1. Ag2HgSnSe2S2 (space group C2): HSE06 total magnetic moment 0.00 μB/formula unit
2. Sc2FeAlO6 (space group Fm-3m): TPSS (remark: another spin order may be lower) magnetic moment 1.0 μB/formula unit
3. CsSrSbO3 (space group P213): r2SCAN net moment 0.00 μB/formula unit
4. Tl2TiTeO6 (space group R3): r²SCAN+rVV10 total magnetic moment per formula unit 0.00 μB
5. NaZnCrO4 (space group I-4): r²SCAN+U total spin moment 1.00 μB per formula unit
6. Cs2NiAuF6 (space group Fm-3m): PBEsol (remark: another spin order may be lower) net magnetic moment 1.00 μB/formula unit
7. Hf4VIn3 (space group P4/mmm): r2SCAN total magnetic moment per formula unit 0.00 μB
8. Ce3AlN (space group Pm-3m): PBEsol total spin moment 2.07 μB/formula unit
9. NiAl3O6 (space group Pc): PBE+U (remark: another spin order may be lower) total magnetic moment per formula unit 1.0 μB
10. Li5AuSb2 (space group R-3m): r²SCAN+rVV10 total spin moment per formula unit 0.00 μB
11. MnSeO4 (space group Cmcm): r2SCAN (remark: not the ground state) total spin moment 5.00 μB per formula unit
12. LiNb2O5 (space group Cmmm): HSE06 net moment 0.98 μB/formula unit
13. NiPtF6 (space group R-3): r²SCAN+rVV10 net moment 2.0 μB/formula unit
14. BaAl2Te4 (space group Cccm): r²SCAN+rVV10 magnetic moment 0.00 μB/formula unit
15. MgBeAl2O4F2 (space group Pnma): r2SCAN magnetic moment 0.00 μB/formula unit
16. PbRhF6 (space group R-3): r2SCAN (remark: another spin order may be lower) magnetic moment 1.00 μB/formula unit
17. Ba3Ac2PuN6 (space group C2/m): r2SCAN magnetic moment 2.00 μB/formula unit
18. Na6MnCl8 (space group Fm-3m): r²SCAN+U (remark: the magnetic order is undecided) net magnetic moment 0.00 μB per formula unit
19. IrCo4Pt2 (space group R3m): BEEF-vdW (remark: another spin order may be lower) total magnetic moment per formula unit 7.52 μB
20. LiAl2O2N (space group Cmc21): r²SCAN+rVV10 total magnetization 0.00 μB per formula unit
21. La5Mo4O16 (space group P1): r²SCAN+U magnetic moment 3.0 μB per formula unit
22. KGdBeS3 (space group Cmcm): r2SCAN magnetic moment per formula unit 0.00 μB
23. MnCo2Al (space group Fm-3m): HSE06 net magnetic moment 7.26 μB/formula unit
24. C19H52Br (space group Pmm2): r²SCAN+rVV10 net magnetic moment 0.00 μB per formula unit